SrCa4O5 in I4/m, carriers: electrons
functional: full matrix elements in PBEsol, on HSE06's bands
electron mobility from full matrix elements: 59 cm²/(V s)

cristobalite-type BAsO$_4$
functional: full matrix elements in PBEsol, on HSE06's bands
electron mobility from full matrix elements: 81 cm²/(V s)